At the a dielectric-dependent hybrid + spin-orbit coupling level, β-AlIn0.25Ga0.75O3/β-Al0.25Ga1.75O3 on β-Al0.25Ga1.75O3(−201) shows a conduction-band edge of β-Al₀.₂₅Ga₁.₇₅O₃ above that of β-AlIn₀.₂₅Ga₀.₇₅O₃ of -0.449 eV, a computed band gap Eg of β-AlIn₀.₂₅Ga₀.₇₅O₃ of 5.776 eV and a computed band gap Eg of β-Al₀.₂₅Ga₁.₇₅O₃ of 5.306 eV.
According to HSE06 + spin-orbit coupling, the Zn₀.₉₃₇₅Mg₀.₀₆₂₅S₀.₀₆₂₅Se₀.₉₃₇₅/Zn₀.₅₆₂₅Cd₀.₄₃₇₅S₀.₈₇₅Te₀.₁₂₅ interface grown on GaAs(110) has a conduction-band edge of Zn₀.₅₆₂₅Cd₀.₄₃₇₅S₀.₈₇₅Te₀.₁₂₅ above that of Zn₀.₉₃₇₅Mg₀.₀₆₂₅S₀.₀₆₂₅Se₀.₉₃₇₅ of -0.291 eV, a valence-band edge of Zn₀.₉₃₇₅Mg₀.₀₆₂₅S₀.₀₆₂₅Se₀.₉₃₇₅ above that of Zn₀.₅₆₂₅Cd₀.₄₃₇₅S₀.₈₇₅Te₀.₁₂₅ of -0.049 eV, a computed band gap Eg of Zn₀.₉₃₇₅Mg₀.₀₆₂₅S₀.₀₆₂₅Se₀.₉₃₇₅ of 2.398 eV and a computed band gap Eg of Zn₀.₅₆₂₅Cd₀.₄₃₇₅S₀.₈₇₅Te₀.₁₂₅ of 2.058 eV.
According to HSE06 + spin-orbit coupling, the InₓGa₁₋ₓP (x = 0.5)/AlAs₁₋ₓPₓ (x = 0.25) interface grown on GaAs(001) has a conduction-band edge of AlAs₀.₇₅P₀.₂₅ above that of In₀.₅Ga₀.₅P of -0.168 eV, a valence-band edge of In₀.₅Ga₀.₅P above that of AlAs₀.₇₅P₀.₂₅ of 0.169 eV, a computed band gap Eg of In₀.₅Ga₀.₅P of 1.940 eV and a computed band gap Eg of AlAs₀.₇₅P₀.₂₅ of 1.941 eV.
According to a dielectric-dependent hybrid + spin-orbit coupling, the Ba₀.₅Sr₀.₅Hf₀.₇₅Ti₀.₂₅O₃/KTaO₃ interface grown on KTaO₃(001) (remark: this method failed a lab check: barrier for electrons) has a conduction-band edge of KTaO₃ above that of Ba₀.₅Sr₀.₅Hf₀.₇₅Ti₀.₂₅O₃ of -0.787 eV.
At the HSE06 + spin-orbit coupling level, the InₓAl₁₋ₓN (x = 0.0625)/AlₓGa₁₋ₓN (x = 0.1875) interface grown on AlN(0001) shows a conduction-band edge of Al₀.₁₈₇₅Ga₀.₈₁₂₅N above that of In₀.₀₆₂₅Al₀.₉₃₇₅N of -0.732 eV, a computed band gap Eg of In₀.₀₆₂₅Al₀.₉₃₇₅N of 4.974 eV and a computed band gap Eg of Al₀.₁₈₇₅Ga₀.₈₁₂₅N of 3.693 eV.
At the HSE06 + spin-orbit coupling level, the In₀.₁₈₇₅Ga₀.₈₁₂₅As₀.₇₅P₀.₂₅/AlₓGa₁₋ₓAs (x = 0.875) interface grown on AlAs₀.₆₈₇₅P₀.₃₁₂₅(001) shows a conduction-band edge of Al₀.₈₇₅Ga₀.₁₂₅As above that of In₀.₁₈₇₅Ga₀.₈₁₂₅As₀.₇₅P₀.₂₅ of 0.091 eV, a valence-band edge of In₀.₁₈₇₅Ga₀.₈₁₂₅As₀.₇₅P₀.₂₅ above that of Al₀.₈₇₅Ga₀.₁₂₅As of 0.443 eV, a computed band gap Eg of In₀.₁₈₇₅Ga₀.₈₁₂₅As₀.₇₅P₀.₂₅ of 1.353 eV and a computed band gap Eg of Al₀.₈₇₅Ga₀.₁₂₅As of 1.887 eV.
According to HSE06 + spin-orbit coupling, the AlAs₀.₅P₀.₁₂₅Sb₀.₃₇₅/InₓGa₁₋ₓAs (x = 0.25) interface grown on In₀.₂₅Ga₀.₇₅As(001) has a conduction-band edge of In₀.₂₅Ga₀.₇₅As above that of AlAs₀.₅P₀.₁₂₅Sb₀.₃₇₅ of -0.528 eV, a valence-band edge of AlAs₀.₅P₀.₁₂₅Sb₀.₃₇₅ above that of In₀.₂₅Ga₀.₇₅As of -0.031 eV, a computed band gap Eg of AlAs₀.₅P₀.₁₂₅Sb₀.₃₇₅ of 1.441 eV and a computed band gap Eg of In₀.₂₅Ga₀.₇₅As of 0.883 eV.
At the HSE06 + spin-orbit coupling level, the In₀.₅₆₂₅Al₀.₁₈₇₅Ga₀.₂₅As₀.₈₁₂₅P₀.₁₈₇₅/InₓGa₁₋ₓAs (x = 0.625) interface grown on InP(001) shows a conduction-band edge of In₀.₆₂₅Ga₀.₃₇₅As above that of In₀.₅₆₂₅Al₀.₁₈₇₅Ga₀.₂₅As₀.₈₁₂₅P₀.₁₈₇₅ of -0.292 eV, a valence-band edge of In₀.₅₆₂₅Al₀.₁₈₇₅Ga₀.₂₅As₀.₈₁₂₅P₀.₁₈₇₅ above that of In₀.₆₂₅Ga₀.₃₇₅As of -0.190 eV, a computed band gap Eg of In₀.₅₆₂₅Al₀.₁₈₇₅Ga₀.₂₅As₀.₈₁₂₅P₀.₁₈₇₅ of 1.02 eV and a computed band gap Eg of In₀.₆₂₅Ga₀.₃₇₅As of 0.536 eV.
According to HSE06 + spin-orbit coupling, the AlAs₁₋ₓSbₓ (x = 0.875)/AlₓGa₁₋ₓSb (x = 0.0625) interface grown on GaSb(001) has a conduction-band edge of Al₀.₀₆₂₅Ga₀.₉₃₇₅Sb above that of AlAs₀.₁₂₅Sb₀.₈₇₅ of -0.388 eV, a valence-band edge of AlAs₀.₁₂₅Sb₀.₈₇₅ above that of Al₀.₀₆₂₅Ga₀.₉₃₇₅Sb of -0.480 eV, a computed band gap Eg of AlAs₀.₁₂₅Sb₀.₈₇₅ of 1.508 eV and a computed band gap Eg of Al₀.₀₆₂₅Ga₀.₉₃₇₅Sb of 0.640 eV.
According to a dielectric-dependent hybrid + spin-orbit coupling, the SrSnO₃/SrHfO₃ interface grown on SrSnO₃(001) (remark: this method failed a lab check: barrier for electrons) has a conduction-band edge of SrHfO₃ above that of SrSnO₃ of 2.26 eV.
According to HSE06 + spin-orbit coupling, the InₓGa₁₋ₓN (x = 0.1875)/In₀.₁₂₅Al₀.₂₅Ga₀.₆₂₅N interface grown on GaN(0001) has a conduction-band edge of In₀.₁₂₅Al₀.₂₅Ga₀.₆₂₅N above that of In₀.₁₈₇₅Ga₀.₈₁₂₅N of 0.453 eV, a computed band gap Eg of In₀.₁₈₇₅Ga₀.₈₁₂₅N of 2.385 eV and a computed band gap Eg of In₀.₁₂₅Al₀.₂₅Ga₀.₆₂₅N of 3.202 eV.
At the HSE06 + spin-orbit coupling level, the GaAs/InₓAl₁₋ₓP (x = 0.1875) interface grown on GaAs(001) shows a conduction-band edge of In₀.₁₈₇₅Al₀.₈₁₂₅P above that of GaAs of -0.137 eV, a valence-band edge of GaAs above that of In₀.₁₈₇₅Al₀.₈₁₂₅P of 0.872 eV, a computed band gap Eg of GaAs of 1.304 eV and a computed band gap Eg of In₀.₁₈₇₅Al₀.₈₁₂₅P of 2.039 eV.
At the a dielectric-dependent hybrid + spin-orbit coupling level, PbZrO3/BaZr0.5Ge0.5O3 on BaZr0.5Ge0.5O3(001) (remark: this method failed a lab check: barrier for electrons) shows a conduction-band edge of BaZr₀.₅Ge₀.₅O₃ above that of PbZrO₃ of 1.493 eV.
According to HSE06 + spin-orbit coupling, GaAs/GaAs0.1875P0.8125 on GaAs(001) has a conduction-band edge of GaAs₀.₁₈₇₅P₀.₈₁₂₅ above that of GaAs of 0.115 eV, a valence-band edge of GaAs above that of GaAs₀.₁₈₇₅P₀.₈₁₂₅ of 0.214 eV, a computed band gap Eg of GaAs of 1.304 eV and a computed band gap Eg of GaAs₀.₁₈₇₅P₀.₈₁₂₅ of 1.633 eV.
At the HSE06 + spin-orbit coupling level, the GaAs/AlₓGa₁₋ₓAs (x = 0.6875) interface grown on In₀.₀₆₂₅Al₀.₉₃₇₅As(001) shows a conduction-band edge of Al₀.₆₈₇₅Ga₀.₃₁₂₅As above that of GaAs of 0.303 eV, a valence-band edge of GaAs above that of Al₀.₆₈₇₅Ga₀.₃₁₂₅As of 0.411 eV, a computed band gap Eg of GaAs of 1.20 eV and a computed band gap Eg of Al₀.₆₈₇₅Ga₀.₃₁₂₅As of 1.92 eV.
At the HSE06 + spin-orbit coupling level, the In₀.₆₈₇₅Al₀.₃₁₂₅As₀.₅₆₂₅Sb₀.₄₃₇₅/GaSb interface grown on GaSb(001) shows a conduction-band edge of GaSb above that of In₀.₆₈₇₅Al₀.₃₁₂₅As₀.₅₆₂₅Sb₀.₄₃₇₅ of 0.299 eV, a valence-band edge of In₀.₆₈₇₅Al₀.₃₁₂₅As₀.₅₆₂₅Sb₀.₄₃₇₅ above that of GaSb of -0.349 eV, a computed band gap Eg of In₀.₆₈₇₅Al₀.₃₁₂₅As₀.₅₆₂₅Sb₀.₄₃₇₅ of 0.639 eV and a computed band gap Eg of GaSb of 0.589 eV.
According to HSE06 + spin-orbit coupling, the InAs₁₋ₓPₓ (x = 0.6875)/InₓGa₁₋ₓAs (x = 0.375) interface grown on InAs₀.₃₁₂₅P₀.₆₈₇₅(001) has a conduction-band edge of In₀.₃₇₅Ga₀.₆₂₅As above that of InAs₀.₃₁₂₅P₀.₆₈₇₅ of -0.184 eV, a valence-band edge of InAs₀.₃₁₂₅P₀.₆₈₇₅ above that of In₀.₃₇₅Ga₀.₆₂₅As of -0.359 eV, a computed band gap Eg of InAs₀.₃₁₂₅P₀.₆₈₇₅ of 1.007 eV and a computed band gap Eg of In₀.₃₇₅Ga₀.₆₂₅As of 0.464 eV.
According to a dielectric-dependent hybrid + spin-orbit coupling, the β-Ga₂O₃/β-AlGaO₃ interface grown on β-Al₀.₇₅Ga₁.₂₅O₃(001) has a conduction-band edge of β-AlGaO₃ above that of β-Ga₂O₃ of 0.967 eV, a computed band gap Eg of β-Ga₂O₃ of 5.210 eV and a computed band gap Eg of β-AlGaO₃ of 6.276 eV.
At the a dielectric-dependent hybrid + spin-orbit coupling level, the β-(AlₓGa₁₋ₓ)₂O₃ (x = 0.125)/β-Al₀.₇₅In₀.₅Ga₀.₇₅O₃ interface grown on β-Al₀.₂₅Ga₁.₇₅O₃(001) shows a conduction-band edge of β-Al₀.₇₅In₀.₅Ga₀.₇₅O₃ above that of β-Al₀.₂₅Ga₁.₇₅O₃ of -0.162 eV, a computed band gap Eg of β-Al₀.₂₅Ga₁.₇₅O₃ of 5.297 eV and a computed band gap Eg of β-Al₀.₇₅In₀.₅Ga₀.₇₅O₃ of 4.993 eV.
According to HSE06 + spin-orbit coupling, the Ge/Si₁₋ₓGeₓ (x = 0.6875) interface grown on Ge(110) has a conduction-band edge of Si₀.₃₁₂₅Ge₀.₆₈₇₅ above that of Ge of -0.0305 eV, a valence-band edge of Ge above that of Si₀.₃₁₂₅Ge₀.₆₈₇₅ of 0.207 eV, a computed band gap Eg of Ge of 0.716 eV and a computed band gap Eg of Si₀.₃₁₂₅Ge₀.₆₈₇₅ of 0.893 eV.
According to a dielectric-dependent hybrid + spin-orbit coupling, the BaHfₓTi₁₋ₓO₃ (x = 0.75)/BaSnO₃ interface grown on BaHf₀.₇₅Ti₀.₂₅O₃(001) (remark: this method failed a lab check: barrier for electrons) has a conduction-band edge of BaSnO₃ above that of BaHf₀.₇₅Ti₀.₂₅O₃ of -1.648 eV.
At the a dielectric-dependent hybrid + spin-orbit coupling level, the SrHfO₃/YLuO₃ interface grown on Sr₀.₅Pb₀.₅Zr₀.₇₅Ge₀.₂₅O₃(001) (remark: this method failed a lab check: barrier for electrons) shows a conduction-band edge of YLuO₃ above that of SrHfO₃ of 0.899 eV.
According to HSE06 + spin-orbit coupling, the ZnₓCd₁₋ₓTe (x = 0.125)/Cd₀.₃₇₅Mg₀.₆₂₅Se₀.₁₂₅Te₀.₈₇₅ interface grown on Zn₀.₂₅Cd₀.₇₅Te(001) has a conduction-band edge of Cd₀.₃₇₅Mg₀.₆₂₅Se₀.₁₂₅Te₀.₈₇₅ above that of Zn₀.₁₂₅Cd₀.₈₇₅Te of 0.358 eV, a valence-band edge of Zn₀.₁₂₅Cd₀.₈₇₅Te above that of Cd₀.₃₇₅Mg₀.₆₂₅Se₀.₁₂₅Te₀.₈₇₅ of 0.499 eV, a computed band gap Eg of Zn₀.₁₂₅Cd₀.₈₇₅Te of 1.30 eV and a computed band gap Eg of Cd₀.₃₇₅Mg₀.₆₂₅Se₀.₁₂₅Te₀.₈₇₅ of 2.16 eV.
According to HSE06 + spin-orbit coupling, GaP0.625Sb0.375/In0.125Al0.875As on GaAs(001) has a conduction-band edge of In₀.₁₂₅Al₀.₈₇₅As above that of GaP₀.₆₂₅Sb₀.₃₇₅ of -0.227 eV, a valence-band edge of GaP₀.₆₂₅Sb₀.₃₇₅ above that of In₀.₁₂₅Al₀.₈₇₅As of 0.713 eV, a computed band gap Eg of GaP₀.₆₂₅Sb₀.₃₇₅ of 1.383 eV and a computed band gap Eg of In₀.₁₂₅Al₀.₈₇₅As of 1.869 eV.
According to HSE06 + spin-orbit coupling, the Si₁₋ₓGeₓ (x = 0.4375)/Ge₁₋ₓSnₓ (x = 0.0625) interface grown on Ge(001) has a conduction-band edge of Ge₀.₉₃₇₅Sn₀.₀₆₂₅ above that of Si₀.₅₆₂₅Ge₀.₄₃₇₅ of 0.354 eV, a valence-band edge of Si₀.₅₆₂₅Ge₀.₄₃₇₅ above that of Ge₀.₉₃₇₅Sn₀.₀₆₂₅ of -0.448 eV, a computed band gap Eg of Si₀.₅₆₂₅Ge₀.₄₃₇₅ of 0.640 eV and a computed band gap Eg of Ge₀.₉₃₇₅Sn₀.₀₆₂₅ of 0.546 eV.
At the HSE06 + spin-orbit coupling level, the CdS₁₋ₓSeₓ (x = 0.5)/InAs interface grown on CdS₀.₆₂₅Te₀.₃₇₅(110) (remark: this method failed a lab check: barrier for electrons) shows a conduction-band edge of InAs above that of CdS₀.₅Se₀.₅ of -0.294 eV.
According to HSE06 + spin-orbit coupling, the InₓAl₁₋ₓP (x = 0.3125)/AlAs interface grown on AlAs(110) has a conduction-band edge of AlAs above that of In₀.₃₁₂₅Al₀.₆₈₇₅P of 0.074 eV, a valence-band edge of In₀.₃₁₂₅Al₀.₆₈₇₅P above that of AlAs of -0.239 eV, a computed band gap Eg of In₀.₃₁₂₅Al₀.₆₈₇₅P of 2.157 eV and a computed band gap Eg of AlAs of 1.992 eV.
At the HSE06 + spin-orbit coupling level, the ZnₓCd₁₋ₓSe (x = 0.375)/Zn₀.₁₈₇₅Cd₀.₂₅Mg₀.₅₆₂₅S₀.₄₃₇₅Se₀.₁₈₇₅Te₀.₃₇₅ interface grown on InP(001) shows a conduction-band edge of Zn₀.₁₈₇₅Cd₀.₂₅Mg₀.₅₆₂₅S₀.₄₃₇₅Se₀.₁₈₇₅Te₀.₃₇₅ above that of Zn₀.₃₇₅Cd₀.₆₂₅Se of 0.733 eV, a valence-band edge of Zn₀.₃₇₅Cd₀.₆₂₅Se above that of Zn₀.₁₈₇₅Cd₀.₂₅Mg₀.₅₆₂₅S₀.₄₃₇₅Se₀.₁₈₇₅Te₀.₃₇₅ of -0.114 eV, a computed band gap Eg of Zn₀.₃₇₅Cd₀.₆₂₅Se of 1.62 eV and a computed band gap Eg of Zn₀.₁₈₇₅Cd₀.₂₅Mg₀.₅₆₂₅S₀.₄₃₇₅Se₀.₁₈₇₅Te₀.₃₇₅ of 2.24 eV.
At the HSE06 + spin-orbit coupling level, the ZnₓMg₁₋ₓSe (x = 0.4375)/ZnSe interface grown on ZnSe(001) shows a conduction-band edge of ZnSe above that of Zn₀.₄₃₇₅Mg₀.₅₆₂₅Se of -0.169 eV, a valence-band edge of Zn₀.₄₃₇₅Mg₀.₅₆₂₅Se above that of ZnSe of -0.431 eV, a computed band gap Eg of Zn₀.₄₃₇₅Mg₀.₅₆₂₅Se of 2.924 eV and a computed band gap Eg of ZnSe of 2.323 eV.
According to HSE06 + spin-orbit coupling, the MgSe/CdS interface grown on CdS(110) has a conduction-band edge of CdS above that of MgSe of -1.218 eV, a valence-band edge of MgSe above that of CdS of -0.208 eV, a computed band gap Eg of MgSe of 3.536 eV and a computed band gap Eg of CdS of 2.109 eV.
According to HSE06 + spin-orbit coupling, the AlAs/In₀.₂₅Ga₀.₇₅As₀.₆₈₇₅P₀.₃₁₂₅ interface grown on GaAs(110) has a conduction-band edge of In₀.₂₅Ga₀.₇₅As₀.₆₈₇₅P₀.₃₁₂₅ above that of AlAs of -0.139 eV, a valence-band edge of AlAs above that of In₀.₂₅Ga₀.₇₅As₀.₆₈₇₅P₀.₃₁₂₅ of -0.507 eV, a computed band gap Eg of AlAs of 1.969 eV and a computed band gap Eg of In₀.₂₅Ga₀.₇₅As₀.₆₈₇₅P₀.₃₁₂₅ of 1.323 eV.
At the HSE06 + spin-orbit coupling level, the GaAs₁₋ₓSbₓ (x = 0.5625)/InₓAl₁₋ₓAs (x = 0.6875) interface grown on InP(001) shows a conduction-band edge of In₀.₆₈₇₅Al₀.₃₁₂₅As above that of GaAs₀.₄₃₇₅Sb₀.₅₆₂₅ of -0.237 eV, a valence-band edge of GaAs₀.₄₃₇₅Sb₀.₅₆₂₅ above that of In₀.₆₈₇₅Al₀.₃₁₂₅As of 0.547 eV, a computed band gap Eg of GaAs₀.₄₃₇₅Sb₀.₅₆₂₅ of 0.693 eV and a computed band gap Eg of In₀.₆₈₇₅Al₀.₃₁₂₅As of 1.003 eV.